First-principles data

Within DFT-LDA, β-BiKSe2 is found to have a volume of the unit cell (hexagonal axes, Z = 3) of 343.1 Å³.

CsCl-type thorium monoselenide was studied in r2SCAN meta-GGA, where its conventional cell volume (2 atoms) equals 49.20 Å³.

Cd2STe (space group R3m) was studied in DFT-LDA, where its conventional cell volume (hexagonal axes) equals 345.2 Å³ and its number of formula units Z equals 3.

Within DFT (PBEsol), Hf2SrBaO6 (space group Pm, #6) is found to have a unit cell volume of 207.1 Å³, a number of formula units Z of 1 and a volume per atom of 20.71 Å³.

MgMnN2 (space group Pnma) was studied in r2SCAN meta-GGA, where its unit cell volume (Z = 4) equals 171.8 Å³.

Within vdW-DF-cx, Co2Ag (space group P-3m1, #164) is found to have a unit cell volume (Z = 1) of 38.46 Å³.

Within DFT (PBEsol), TaB2 (space group I41/amd) is found to have a unit cell volume of 108.2 Å³, a number of formula units Z of 4 and a volume per atom of 9.018 Å³.

sodium hydrosulfide (NaHS) (space group P2_1/m, #11) was studied in PBEsol+D3, where its unit cell volume equals 95.44 Å³ and its number of formula units Z equals 2.

Within r2SCAN+rVV10, In8TeS7 (space group R3m, #160) is found to have a unit-cell volume (hexagonal axes) of 1336 Å³ and a number of formula units Z of 3.

Within TM, Rh2BaP2 (space group I4/mmm, #139) is found to have a unit cell volume of 193.4 Å³, a number of atoms in the cell of 10 and a volume per atom of 19.34 Å³.

Within DFT (PBE), W2TiCN2 (space group P-6m2, #187) is found to have a conventional cell volume (Z = 1) of 61.28 Å³.

disilicon dinitride oxide (Si2ON2) (space group Pbcn, #60) was studied in r2SCAN meta-GGA, where its conventional cell volume (Z = 4) equals 237.8 Å³.

Within MACE-MPA-0 (machine-learned potential), Pt3Fe5 (space group I-4m2, #119) is found to have a volume of the conventional unit cell (16 atoms) of 218.0 Å³ and a volume per atom of 13.63 Å³.

Within r2SCAN meta-GGA, NaMgP (space group P4/nmm) is found to have a unit cell volume (Z = 2) of 126.9 Å³.

Within DFT (PBEsol), MoW2NbC4 (space group Cmm2, #35) is found to have a volume of the unit cell of 168.5 Å³ and a number of formula units Z of 2.

Within PET-MAD-S 1.6 (machine-learned potential), Hf2TaSi3C6 (space group P3m1, #156) is found to have a unit-cell volume of 153.4 Å³ and a number of formula units Z of 1.

LiFeO2 (space group Pna21) was studied in r2SCAN+U, where its conventional cell volume equals 176.6 Å³, its number of atoms in the cell equals 16 and its volume per atom equals 11.04 Å³.

Ga2SbP (space group P-4m2, #115) was studied in DFT (PBE), where its cell volume V equals 101.5 Å³, its number of formula units Z equals 1 and its volume per atom equals 25.37 Å³.

Within r2SCAN meta-GGA, lithium cyanide (LiCN) (space group P6_3mc, #186) is found to have a unit cell volume (Z = 2) of 92.40 Å³.

Within HSE06 hybrid DFT, Zn2GeS4 (space group I-42m, #121) is found to have a unit cell volume (14 atoms) of 303.7 Å³.

CsAuZnTe2 (space group Cmme) was studied in r2SCAN meta-GGA, where its unit-cell volume (Z = 4) equals 702.5 Å³.

Within GFN1-xTB (tight binding), titanium monoxide (TiO) (space group Fm-3m, #225) is found to have a volume of the conventional unit cell of 81.26 Å³, a number of formula units Z of 4 and a volume per atom of 10.16 Å³.

Al2In2N3As (space group Cmm2, #35) was studied in SG4, where its unit-cell volume (16 atoms) equals 244.5 Å³ and its volume per atom equals 15.28 Å³.

Within r2SCAN meta-GGA, Mg6CaSr5 (space group Immm, #71) is found to have a unit cell volume of 864.2 Å³, a number of formula units Z of 2 and a volume per atom of 36.01 Å³.

Within HSE06 hybrid DFT, Nb6NiGa (space group Pm-3) is found to have a unit cell volume of 132.3 Å³, a number of formula units Z of 1 and a volume per atom of 16.54 Å³.

Within r2SCAN meta-GGA, TaHf3O (space group R-3m, #166) is found to have a unit cell volume (hexagonal axes) of 260.0 Å³ and a number of atoms in the cell of 15.

Heusler SnNiCu2 was studied in MACE-MPA-0 (machine-learned potential), where its volume of the conventional unit cell equals 222.7 Å³, its number of atoms in the cell equals 16 and its volume per atom equals 13.92 Å³.

Within HISS+SOC, GaNbN2 (space group P3m1, #156) is found to have a conventional cell volume (Z = 1) of 48.81 Å³.

Na3BrCl2 (space group P-3m1) was studied in r2SCAN meta-GGA, where its cell volume V (6 atoms) equals 140.6 Å³.

Within r2SCAN meta-GGA, Cu2Ir2Y3Si4 (space group Immm, #71) is found to have a unit cell volume (Z = 2) of 387.4 Å³ and a volume per atom of 17.61 Å³.

Within HSEsol, Tl-2212 (Tl-2212) is found to have a volume of the unit cell of 432.0 Å³, a number of formula units Z of 2 and a volume per atom of 14.40 Å³.

clinopyroxene magnesium metagermanate (space group C2/c, #15) was studied in HSE06 hybrid DFT, where its unit cell volume equals 437.2 Å³, its number of formula units Z equals 8 and its volume per atom equals 10.93 Å³.